Simulation summary

r2SCAN run on Bi3 Zr4 in I-43d finished: elastic modulus c11 = 196 GPa, elastic modulus c12 = 49.0 GPa, elastic modulus c44 = 41.6 GPa
r²SCAN+rVV10 run on Cd2 Se3 Te1 Zn2 in C2 finished: elastic modulus c11 = 81.1 GPa, elastic modulus c12 = 48.2 GPa, elastic modulus c13 = 37.9 GPa, elastic modulus c22 = 74.0 GPa, elastic modulus c23 = 49.4 GPa, elastic modulus c33 = 85.0 GPa